Simulation summary

formula; symmetry; case; method; result
LiVRhTl; F-43m; lattice fixed to that of LiTaRhTl; PET-OMat-S+D3(BJ) (machine-learned potential); "G_VRH 11.12 GPa; VRH Young's modulus 32.04 GPa; elastic constant C11 115.3 GPa; elastic constant C12 76.89 GPa; elastic constant C44 7.58 GPa; isotropic Poisson ratio (VRH) 0.441"
Ta2Ti3VC3; P3m1; -; PET-OMAD-S (machine-learned potential); "G_VRH 79.46 GPa; VRH Young's modulus 206.6 GPa; elastic constant C11 364.5 GPa; elastic constant C12 89.59 GPa; elastic constant C13 81.82 GPa; elastic constant C33 315.9 GPa"